| compound | symmetry | theory | cell volume (12 atoms) [Å³] |
|---|---|---|---|
| lithium magnesium gallium oxide (LiMgGaO3) | Imm2, #44 | DFT-PBEsol | 106.6 |